Computed values

1. AuBiTe$_{2}$ in R-3m: rev-vdW-DF2 elastic stiffness c13 51.14 GPa, elastic stiffness c33 75.38 GPa, elastic stiffness c44 25.37 GPa, ν$_{VRH}$ 0.364, longitudinal wave speed c$_{L}$ in a polycrystal 2.982 km s⁻¹, isotropic aggregate V$_{S}$ 1.377 km s⁻¹